Mg4TaNbN6 (Cm, no. 8), ε_biax = +1.6% in the (100) plane by r2SCAN => computed Eg^dir 3.330 eV